Computed values

1. AlPtAu₂ [P4mm]: r2SCAN ε2 at 0.5 eV excluding the intraband (Drude) term 81, ε2 at 0.75 eV excluding the intraband (Drude) term 38, ε2 at 1 eV excluding the intraband (Drude) term 35, ε2 at 1.25 eV excluding the intraband (Drude) term 30, ε2 at 1.5 eV excluding the intraband (Drude) term 20, ε2 at 2 eV excluding the intraband (Drude) term 9.0
2. KCuZrTeSe2 [Cmcm]: r2SCAN+rVV10 EFG tensor eigenvalue Vzz for K -0.67 ×10²¹ V/m², K quadrupolar asymmetry parameter ηQ 0.56, K NQCC (absolute value) 0.973 MHz, highest K NQR frequency 0.511 MHz, EFG tensor eigenvalue Vzz for Cu -0.72 ×10²¹ V/m², Cu quadrupolar asymmetry parameter ηQ 0.45
3. Cr₂YCaO₈ [F222]: r2SCAN+U effective density of states in the valence band at 300 K 4.9e+20 per cm³, energy separation to the next valence band of the same spin 2.24 eV, energy distance to the opposite-spin VBM 2.20 eV
4. Nd2AlVO6 [P21/c]: r2SCAN+U shifted to the HSE06 gap long-wavelength index of refraction 2.04, high-frequency relative permittivity 4.17, n(589 nm) 2.08, double refraction at long wavelengths 0.087, Δn(589 nm) 0.096, Abbe coefficient 40
5. lutetium oxide gate dielectric on silicon(100): r2SCAN with hybrid band edges (remark: a learned potential made the glass; this method failed its lab check) hole barrier height 2.68 eV, internal photoemission threshold 2.94 eV [experiment: the interface of Si with Lu2O3: valence band offset = 3 eV (in size, film, XPS)]
6. caesium nitrite [Imm2]: PBEsol E_f -1.02 eV per atom [experiment: CsNO2 (cubic, Pm-3m): formation enthalpy = -369.4 kJ/mol, or -0.9571 eV/atom (298 K)]
7. Pnma NiGe(101) on Pm-3m CsPbCl3(110): r2SCAN+rVV10 (remark: this method failed a lab check: work of separation) work per unit area to separate the interface into two free surfaces 0.760 J m-2
8. YPSe2S2 [P-1]: r2SCAN+rVV10 average Y Bader charge 2.00 e, average P Bader charge 1.09 e, average Se Bader charge -0.65 e, average S Bader charge -0.90 e